Formula & Space group & Functional & Volume of the conventional unit cell (hexagonal axes) [Å³] & Number of atoms in the cell \\
\hline
TlLuTe$_{2}$ & R$\bar{3}$m, #166 & optB88-vdW & 411.6 & 12 \\